Computed values

Task: estimate the DFT (r2SCAN) result for HfZr3Nb8 in R3m, #160.
Answer: mean Bader charge (Hf) 1.04 e, mean Bader charge (Zr) 1.13 e and mean Bader charge (Nb) -0.55 e

Q: What does r2SCAN+rVV10 give for RbBCl3 in Pnnm, #58?
A: The mean Bader charge (Rb) is 0.88 e, the mean Bader charge (B) is 1.35 e and the mean Bader charge (Cl) is -0.74 e.

Task: estimate the DFT (r2SCAN) result for TiTa3W4 in Immm.
Answer: mean Bader charge (Ti) 1.18 e, mean Bader charge (Ta) 0.28 e and mean Bader charge (W) -0.50 e

Q: What does DFT (r2SCAN) give for plutonium monosilicide in Pnma, #62?
A: The mean Bader charge (Pu) is 1.04 e and the mean Bader charge (Si) is -1.04 e.